First-principles data

rhombohedral CaMnF₆ (space group R3̄) by Slack's formula on r2SCAN+U's elastic constants -> κL (Slack, 300 K) 4.4 W/m-K